Calculated properties

Q: What does GGA-PBEsol give for Co$_3$Ni$_5$Sn$_4$ (space group P3m1) (remark: doubtful; another spin order may be lower)?
A: The total magnetic moment per formula unit is 0.91 μB.

Q: What does r2SCAN+rVV10 give for CrSeCl (space group Pmmn) (remark: the magnetic order is undecided)?
A: The total magnetic moment per formula unit is 3.0 μB.

Q: What does GGA-PBE give for Ca2PdPb (space group Fm-3m)?
A: The total magnetic moment per formula unit is 0.00 μB.

Q: What does r²SCAN give for Y$_5$HfCu$_6$Si$_6$ (space group P-31m)?
A: The total magnetic moment per formula unit is 0.00 μB.

Task: estimate the r²SCAN result for UCo5 (space group R-3m).
Answer: total magnetic moment per formula unit 4.91 μB

Q: What does GGA-PBE give for KMnI$_4$ (space group Fdd2)?
A: The total magnetic moment per formula unit is 4.00 μB.

Q: What does r2SCAN+U give for Ba$_2$Ni(BO$_3$)$_2$ (space group C2/m)?
A: The total magnetic moment per formula unit is 0.00 μB.

Q: What does r2SCAN+rVV10 give for CaCd$_3$Se$_4$ (space group I-42m)?
A: The total magnetic moment per formula unit is 0.00 μB.

Task: estimate the PBE+U result for PtFeF$_4$ (space group I4/mcm).
Answer: total magnetic moment per formula unit 0.00 μB

Q: What does r²SCAN give for TlGeTe$_2$ (space group P2$_1$/c)?
A: The total magnetic moment per formula unit is 0.00 μB.

Q: What does r2SCAN+rVV10 give for AuIrSe4 (space group P2/m)?
A: The total magnetic moment per formula unit is 0.00 μB.

Q: What does r²SCAN give for Tl$_3$Cu$_2$HgF$_9$ (space group P-3m1)?
A: The total magnetic moment per formula unit is 2.00 μB.

Q: What does r²SCAN give for Na$_3$VS$_4$ (space group P-42$_1$c)?
A: The total magnetic moment per formula unit is 0.00 μB.

Task: estimate the GGA-PBEsol result for Be2Os(CN)6 (space group Immm, orthorhombic).
Answer: total magnetic moment per formula unit 0.00 μB

Q: What does r²SCAN give for NdZnPO (space group R-3m) (remark: 4f moments left out)?
A: The total magnetic moment per formula unit is 0.00 μB.

Task: estimate the r2SCAN+rVV10 result for Rb2PdCl4 (space group I4/mmm).
Answer: total magnetic moment per formula unit 0.19 μB